Crystal & Symmetry & Method & m$_{h}$* in the heaviest direction [m_e] & m$_{dh}$* [m_e] & N$_{v}$ at room temperature [per cm³] \\
\hline
HgCu$_{2}$GeTe$_{2}$Se$_{2}$ & C2, No. 5 & HSE06 + spin-orbit coupling & 0.88 & 0.35 & 5.2e+18 \\
AgCuO2 & C2/m & HSE06 + spin-orbit coupling & 5.8 & 4.4 & 2.3e+20 \\
Sb2TeSe2 & R3m & HSE06 + spin-orbit coupling & 0.29 & 0.32 & 4.5e+18 \\
ZrPdBaS$_{3}$ & P2$_{1}$/m, No. 11 & HSE06 + spin-orbit coupling & 4.7 & 1.4 & 4.3e+19 \\
SnHgCu$_{2}$Te$_{2}$Se$_{2}$ & C2, No. 5 & HSE06 + spin-orbit coupling & 0.74 & 0.52 & 9.3e+18 \\